Q: What does DFT (PBEsol) give for hexagonal NiRu2Co in P-6m2, #187?
A: The cell volume (4 atoms) is 47.78 Å³.

Task: estimate the r2SCAN meta-GGA result for V36Rh17GeC18 in P-6m2.
Answer: volume of the unit cell 819.4 Å³ and number of atoms in the cell 72

Task: estimate the PET-OMAD-S (machine-learned potential) result for Ru2As3Bi in Pm.
Answer: unit cell volume 110.2 Å³, number of atoms in the cell 6 and volume per atom 18.36 Å³

Task: estimate the MACE-MPA-0 (machine-learned potential) result for CdSnO3 in Cm.
Answer: cell volume 259.9 Å³ and number of formula units Z 4

Task: estimate the rMS-RPBEl result for Cr3Pd2 in Fmmm.
Answer: unit cell volume (Z = 4) 255.3 Å³ and volume per atom 12.76 Å³

Q: What does DFT-LDA give for Ag3NbTeS3 in R3m?
A: The cell volume V (hexagonal axes) is 612.8 Å³, the number of atoms in the cell is 24 and the volume per atom is 25.53 Å³.

Q: What does DFT (PBE) give for orthorhombic CrVP2 in Imm2, #44?
A: The unit-cell volume is 102.9 Å³ and the number of atoms in the cell is 8.

Task: estimate the r2SCAN meta-GGA result for Ca2MgCu4Ga3 in P-4m2.
Answer: unit cell volume 180.8 Å³ and number of atoms in the cell 10